DFT results

According to r2SCANh, orthorhombic PbAuO2Br (Cmcm, no. 63) has a volume of the unit cell (Z = 4) of 411.8 Å³.

At the r2SCAN+U level, Cs3NiO3 (C2/m) shows a volume of the unit cell (Z = 4) of 645.4 Å³.

According to DFT-PBEsol, rhombohedral Pb2HfTiO6 (R3m, no. 160) has a volume of the unit cell (hexagonal axes) of 393.2 Å³, a number of formula units Z of 3 and a volume per atom of 13.11 Å³.

According to r2SCAN+SOC, orthorhombic BaYZn4 (Immm, no. 71) has a volume of the unit cell of 285.0 Å³ and a number of atoms in the cell of 12.

At the DFT-r2SCAN level, tetragonal CaIrP (I4_1md, no. 109) shows a volume of the unit cell (Z = 4) of 229.3 Å³.

According to PET-MAD-S 1.6 (machine-learned potential), monoclinic Ca2AgBiS4 (P2/m, no. 10) has a volume of the unit cell (Z = 1) of 184.2 Å³ and a volume per atom of 23.03 Å³.

According to SevenNet-l3i5 (machine-learned potential), cubic SrCaTi2O6 (Fm-3m, no. 225) has a volume of the unit cell of 480.3 Å³ and a number of formula units Z of 4.

At the DFT-PBEsol level, La4GeTeSe2 (I4/mmm) shows a volume of the unit cell (16 atoms) of 468.8 Å³ and a volume per atom of 29.30 Å³.